Task: estimate the r2SCAN result for SrAuSi (I-4m2).
Answer: volume of the conventional unit cell 292.5 Å³ and number of formula units Z 4

Task: estimate the PBE+D3(BJ) result for MoWS₄ (P-6m2).
Answer: volume of the conventional unit cell 104.0 Å³, number of formula units Z 1 and volume per atom 17.34 Å³

Task: estimate the MS-PBEl result for PtRhAl₂ (I-4m2).
Answer: volume of the conventional unit cell (8 atoms) 112.6 Å³

Q: What does rev-vdW-DF2 give for HfTi₂NbN₄ (P2/m)?
A: The volume of the conventional unit cell (8 atoms) is 82.96 Å³.

Task: estimate the r2SCAN result for Mn₂CoB₂ (Cmmm).
Answer: volume of the conventional unit cell 91.90 Å³ and number of formula units Z 2

Q: What does PBEsol give for KCuTe (P2₁3)?
A: The volume of the conventional unit cell (Z = 4) is 341.9 Å³.

Task: estimate the r2SCAN result for BaAg2SiSeS3 (P1).
Answer: volume of the conventional unit cell 192.2 Å³ and number of formula units Z 1

Task: estimate the r2SCAN+rVV10 result for BiInTe₃ (R-3m).
Answer: volume of the conventional unit cell (hexagonal axes) 997.5 Å³ and number of formula units Z 6

Q: What does r2SCAN give for HfZrIrGa3 (R3m)?
A: The volume of the conventional unit cell (hexagonal axes, 18 atoms) is 297.9 Å³.

Task: estimate the r2SCAN result for SnGe₃ (P6₃mc).
Answer: volume of the conventional unit cell 206.4 Å³, number of formula units Z 2 and volume per atom 25.81 Å³

Q: What does r2SCAN give for ordered Ta₀.₅Nb₀.₅Pt (C2/m)?
A: The volume of the conventional unit cell is 259.2 Å³, the number of atoms in the cell is 16 and the volume per atom is 16.20 Å³.

Task: estimate the r2SCAN+U result for CuCr₂O₄H (P-6m2).
Answer: volume of the conventional unit cell 77.68 Å³ and number of atoms in the cell 8